We ran MACE-MPA-0 (machine-learned potential) on AlInNSb in #17 and found that its unit cell volume (8 atoms) is 167.4 Å³ and its volume per atom is 20.92 Å³.